DFT results

We ran DFT-r2SCAN on a (015)-oriented B<sub>4</sub>V<sub>3</sub> surface (Immm, orthorhombic) and found that its surface energy is 3.31 J/m2.
When BiMnO<sub>4</sub> (I4<sub>1</sub>md, tetragonal) is calculated with r²SCAN+U, the average Bader volume per Mn atom is 7.8 Å^3, the average Bader volume per Bi atom is 13.0 Å^3 and the average Bader volume per O atom is 13.1 Å^3.
We ran DFT-r2SCAN on Zr3NiRh2Zn3 (P-62m) and found that its maximum ρλ over the transport axes is 20.6 ×10⁻¹⁶ Ω m².
We ran r²SCAN+SOC on YCoGe (P4/nmm) and found that its m<sub>orb</sub>(Co) for M ∥ [1 −1 0] is 0.059 Bohr magnetons.
When ScMg3In4 (I4/mmm) is calculated with DFT-r2SCAN, the cell volume per atom is 22.3 Å³ per atom.
We ran r²SCAN+U+rVV10 shifted to the HSE06 gap on F<sub>19</sub>MgO<sub>5</sub>V<sub>6</sub> (P1, triclinic) and found that its static refractive index n(0) is 1.85, its high-frequency relative permittivity is 3.41, its refractive index at 589 nm is 1.91, its long-wavelength Δn is 0.149, its birefringence at a wavelength of 589 nm is 0.190 and its V-number is 18.
When a-Se<sub>0.42</sub>Ge<sub>0.36</sub>S<sub>0.22</sub> is calculated with DFT-r2SCAN (remark: a learned potential made the glass), the static k value is 8.539.
We ran r²SCAN with HSE06 band edges on Fe<sub>Ta</sub> in anosovite-type N<sub>5</sub>Ta<sub>3</sub> (8f (0, 0.13, 0.56)) (remark: further charges may be stable) and found that its E(-/2-) - E<sub>VBM</sub> is 1.23 eV and its E<sub>CBM</sub> - E(-/2-) is 1.01 eV.
We ran optPBE-vdW on Au<sub>3</sub>Ni<sub>2</sub>Ti<sub>3</sub> (P-62m, hexagonal) and found that its electronic DOS in a window of about ±0.2 eV centered on the Fermi energy is 0.866 states/eV per atom.
We ran r²SCAN+rVV10 on Bi<sub>4</sub>Pt<sub>3</sub>Te<sub>2</sub> (P31m, trigonal) and found that its dip position in the reflection spectrum is 610 nm and its reflectance at the dip is 55 %.
We ran DFT-r2SCAN on Au<sub>5</sub>Ba<sub>2</sub>Ge<sub>2</sub> (P4/mmm, tetragonal) and found that its unscreened plasma frequency is 4.48 eV, its Fermi-surface rms average of v<sub>F</sub> is 7.61 ×10⁵ m/s, its ρ<sub>0λ</sub> product is 21.2 ×10⁻¹⁶ Ω m², its lowest Drude plasma frequency is 2.51 eV, its maximum plasma frequency is 5.19 eV and its resistivity × MFP along the best axis is 16.6 ×10⁻¹⁶ Ω m².
We ran r²SCAN+rVV10 on PS<sub>2</sub>ScSe<sub>2</sub> (P-1, triclinic) (T = 300 K) and found that its lattice contribution to the thermal conductivity along a within one grain of size 100 nm is 2.5 W m-1 K-1, its κ<sub>L</sub> along b in a single 100 nm grain is 1.8 W m-1 K-1 and its lattice thermal conductivity along the c axis within a single 100 nm grain is 0.57 W m-1 K-1.
When Au<sub>3</sub>SbSr (Cmcm, orthorhombic) is calculated with r²SCAN+rVV10, the unscreened free-electron (Drude) plasma energy is 2.98 eV, the lowest unscreened intraband plasma energy over electric-field directions is 2.87 eV, the position of the lowest plasmon resonance is 10.94 eV, the plasmonic figure of merit −ε′/ε″ at 633 nm is 0.51, the solar energy absorption of an opaque layer is 39 % and the fraction of daylight transmitted by a 10-nm-thick film is 35 %.
When HgCd3Te4 (P-43m) is calculated with r²SCAN+rVV10, the bulk modulus B is 43 GPa.
When C interstitial migration in zinc-blende SeZn (charge state 0, unpaired electrons: 2) is calculated with DFT-HSE06 (remark: If the spin changes on the way, to 0 unpaired electrons, the barrier in r2SCAN could be as low as 0.99 eV; If the spin changes on the way, to 0 unpaired electrons, the barrier in HSE06 could be as low as 0.88 eV; In r2SCAN, in the smaller cell, this record's own spin lies at only 0.86 eV at the highest saddle of the path with 0 unpaired electrons; this method missed its lab check), the ΔE<sub>m</sub> for three-dimensional migration is 1.46 eV.
When AuF<sub>6</sub>Ta (R-3, rhombohedral) is calculated with DFT-r2SCAN, the energy offset between the first and second valence bands is 0.00 eV.